Simulation summary

La5As4Te in Immm, No. 71
functional: r2SCAN+rVV10
stiffness matrix element C44: 28.1 GPa
stiffness matrix element C55: 71.3 GPa
stiffness matrix element C66: 28.4 GPa

S0.62Ge0.31Si0.07 glass
functional: r2SCAN+D3
remark: a learned potential made the glass
form. energy: -0.341 eV atom⁻¹

spinel ZnIn2O4
functional: r2SCANh
ΔEf: -1.77 eV atom⁻¹

Au3Zn in Pm-3m, No. 221
functional: DFT-HSE06
lowest zone-center optical phonon frequency (negative if imaginary): 67.58 cm⁻¹

β-BBO (BaB2O4), -1% uniaxial strain along [0001]
functional: M11
calculated lowest direct bandgap: 11.83 eV

PbUNbO6 in P-31c, No. 163
functional: DFT-HSE06
calculated smallest direct gap: 3.28 eV

Bi2SnF8 in C2/m
functional: DFT-r2SCAN
effective mass of holes at 2° to the bc-plane normal: 2.2 m0
b-axis hole mass mh,b: 2.4 m0
hole effective mass mh* at 2° from [001]: 4.9 m0

MgBe2S3 in Cc, No. 9, interstitial H atom (H_i), in the growth that favours it most
functional: r2SCAN with HSE06 band edges
formation energy in the +1 charge state with the Fermi level at the valence band maximum: -0.08 eV
formation energy in the 0 charge state with the Fermi level at the valence band maximum: 3.01 eV
formation energy in the -1 charge state with the Fermi level at the valence band maximum: 4.47 eV

P63/mmc C(0001) on I-42m Ag2BaGeS4(110)
functional: r2SCAN+rVV10
minimum interfacial distance: 3.03 Å
interfacial dipole shift: -0.252 eV

Fe3GeTe2 in P6_3/mmc, No. 194
functional: r2SCAN+DMFT at 600 K with no U on the anions and a fixed double counting
DMFT-calculated visible light transmission (VLT) through a 10 nm metal layer: 36 %
paramagnetic gap from the DMFT optics calculation: 0.0 eV
conductivity spectral weight from 0 to 0.5 eV in DMFT, normalised to its band-theory value: 69 %
α(5000 nm) from DMFT: 19.8 per μm
reflectivity at 5000 nm (DMFT): 76 %
DMFT solar absorptance of a flat surface: 52.4 %

2H-WS2, vacancy–N complex (VW–NS)
functional: DFT-HSE06
remark: N_S–v_W(-3) may not be converged; shallow levels aren't counted
lowest stable q: -3 e

TiMo3CN3 in Pm-3m, No. 221
functional: HSEsol
calculated bandgap energy: 0.00 eV

Ti3AlN(100)/TiN(100) interface
functional: r2SCAN+rVV10
ideal work of separation (W_sep): 4.06 J m-2
minimum interfacial distance: 2.01 Å
Φ(Ti3AlN) − Φ(TiN): 1.06 eV

LiCa3AlAs2S2 in P2_1/c, No. 14
functional: r2SCAN+rVV10
crystal density: 3.12 g cm⁻³
energy relative to the most stable decomposition products: -26 meV/atom
cohesive energy: 4.39 eV atom⁻¹

(001)-oriented Ni3Pt surface in Pmmm, No. 47, terminated by half a layer of Ni, with Ni and Ni beneath
functional: DFT-r2SCAN
WF: 4.42 eV

Hf2MoB6 in P6/mmm, No. 191
functional: DFT-r2SCAN
width of the photon-energy range with hyperbolic dispersion: 0.00 eV
average interband ε₂ between 800 and 2500 nm: 28